First-principles data

Within PBE, rock-salt titanium nitride is found to have a unit cell volume (Z = 4) of 76.63 Å³ and a volume per atom of 9.578 Å³.

stannite Cu$_2$ZnSiTe$_4$ (I$\bar{4}$2m) was studied in r2SCAN, where its unit cell volume (16 atoms) equals 425.3 Å³ and its volume per atom equals 26.58 Å³.

Within r²SCAN+rVV10, KLuGeSe$_3$ (P2$_1$/m) is found to have a unit cell volume (12 atoms) of 337.4 Å³.

Within r²SCAN+D3(BJ), tungsten thiotetrabromide (WSBr$_4$) (P$\bar{1}$) is found to have a unit cell volume of 353.1 Å³, a number of atoms in the cell of 12 and a volume per atom of 29.43 Å³.

Within PET-OMat-S (machine-learned potential), SrPdAs (P6$_3$/mmc) is found to have a unit cell volume (Z = 2) of 145.8 Å³ and a volume per atom of 24.30 Å³.

BiCuTe$_2$ (Pnma) was studied in HSE06+D3, where its unit cell volume equals 452.3 Å³ and its number of formula units Z equals 4.

Within r²SCAN+rVV10, Cr$_2$SnBi$_4$ (P$\bar{3}$m1) is found to have a unit cell volume (Z = 11) of 2136 Å³.

Within r2SCAN, silver (Ag) (C2/m) is found to have a unit cell volume (22 atoms) of 384.1 Å³.

CuPd$_4$Se (C2/m) was studied in PBEsol, where its unit cell volume equals 174.2 Å³ and its number of formula units Z equals 2.

Within GFN1-xTB (tight binding), WMoSe4 (Pmma) (remark: doubtful: it relaxed to a cell whose proportions differ from the given one's by over 8%) is found to have a unit cell volume of 232.0 Å³ and a number of formula units Z of 2.

Within PBEsol, Y$_4$Ag$_4$Se$_3$STe$_4$ (Pm) is found to have a unit cell volume of 411.8 Å³ and a number of atoms in the cell of 16.

Pb$_2$TeO$_5$ (C2/c) was studied in r²SCAN+rVV10, where its unit cell volume (Z = 4) equals 465.9 Å³.

Within r²SCAN+rVV10, Hg$_2$SeBrCl (C2/m) is found to have a unit cell volume (20 atoms) of 587.8 Å³.

Within HSE06+D3(BJ), C$_{10}$H$_4$Cl$_5$NO$_2$S (P$\bar{1}$) is found to have a unit cell volume (46 atoms) of 702.6 Å³.

Within r2SCAN, NaTl$_2$PO$_4$ (P2$_1$/m) is found to have a unit cell volume of 261.4 Å³ and a number of atoms in the cell of 16.

Within SOGGA, Nb$_4$Ni (Fmmm) is found to have a unit cell volume (20 atoms) of 318.4 Å³.

Within r2SCAN, La$_3$Ni$_8$P$_8$ (P4/mmm) is found to have a unit cell volume (Z = 1) of 304.9 Å³.

Within SevenNet-0 (machine-learned potential), Cr$_{10}$FeCo (I4/mmm) is found to have a unit cell volume (24 atoms) of 279.4 Å³ and a volume per atom of 11.64 Å³.

In$_2$PAs (P3m1) was studied in GAM, where its unit cell volume equals 114.1 Å³ and its number of formula units Z equals 1.

Within PET-MAD-S 1.6+D3(BJ) (machine-learned potential), LiYBr4 (P2/m) is found to have a unit cell volume of 173.6 Å³ and a number of formula units Z of 1.

Y$_4$Mg$_3$Si$_2$ (Amm2) was studied in r2SCAN, where its unit cell volume (18 atoms) equals 456.7 Å³.

aluminium phosphate (AlPO$_4$) (P2) was studied in r2SCAN, where its unit cell volume equals 255.4 Å³ and its number of atoms in the cell equals 18.

Within PBEsol, HfTi$_2$Fe$_3$Rh$_3$Ga$_3$ (Imm2) is found to have a unit cell volume (Z = 2) of 318.1 Å³ and a volume per atom of 13.26 Å³.

Pb$_2$Cd$_4$SSe$_5$ (P3m1) was studied in r2SCAN, where its unit cell volume equals 374.9 Å³ and its number of formula units Z equals 1.